{"compound": "Hf9Pd4Au", "space_group": "P4/mmm", "method": "r2SCAN meta-GGA", "cell volume V [Å³]": 271.5, "number of formula units Z": 1, "volume per atom [Å³]": 19.39}
{"compound": "SnCuO2", "space_group": "P4mm, tetragonal", "method": "rev-vdW-DF2", "cell volume V (Z = 1) [Å³]": 62.10}
{"compound": "NdPrN2", "space_group": "R-3m, rhombohedral", "method": "r2SCAN+rVV10", "cell volume V (hexagonal axes, 12 atoms) [Å³]": 208.0}
{"compound": "CrB4", "space_group": "Pnnm, orthorhombic", "method": "r2SCAN meta-GGA", "cell volume V (10 atoms) [Å³]": 73.15}
{"compound": "Co2Al3Mo3", "space_group": "Pmm2, orthorhombic", "method": "GGA-PBEsol", "cell volume V (8 atoms) [Å³]": 110.1}
{"compound": "tetragonal GeO2", "method": "GGA-PBE", "cell volume V (Z = 2) [Å³]": 58.67}
{"compound": "chalcopyrite ZnGeP2", "method": "WC", "cell volume V [Å³]": 316.5, "number of formula units Z": 4}
{"compound": "Y-SnCsI3", "method": "BEEF-vdW", "cell volume V (Z = 4) [Å³]": 980.6, "volume per atom [Å³]": 49.03}
{"compound": "SnHgTl2Se4", "space_group": "I-42m, tetragonal", "method": "r2SCAN+rVV10", "cell volume V [Å³]": 448.3, "number of atoms in the cell": 16, "volume per atom [Å³]": 28.02}
{"compound": "ordered ZrIrSi0.75Ge0.25", "space_group": "Pm, monoclinic", "method": "r2SCAN+rVV10", "cell volume V [Å³]": 193.3, "number of atoms in the cell": 12}
{"compound": "VAg2PO6", "space_group": "C2/m, monoclinic", "method": "r2SCAN meta-GGA", "cell volume V [Å³]": 486.8, "number of atoms in the cell": 40}
{"compound": "AuCo4Ti", "space_group": "F-43m, cubic", "method": "r2SCAN+rVV10", "remark": "doubtful", "cell volume V (24 atoms) [Å³]": 301.4, "volume per atom [Å³]": 12.56}
{"compound": "Au3La", "space_group": "Fm-3m", "method": "GGA-PBE", "cell volume V (16 atoms) [Å³]": 363.4}
{"compound": "ZrCl3", "space_group": "C2/m, monoclinic", "method": "r2SCAN+rVV10", "cell volume V (Z = 4) [Å³]": 405.9, "volume per atom [Å³]": 25.37}
{"compound": "AlReV2", "space_group": "P4_2/mmc, tetragonal", "method": "DFT-LDA", "cell volume V [Å³]": 106.4, "number of atoms in the cell": 8}
{"compound": "AlSrSiH", "space_group": "P3m1, trigonal", "method": "r2SCAN meta-GGA", "cell volume V [Å³]": 76.52, "number of formula units Z": 1, "volume per atom [Å³]": 19.13}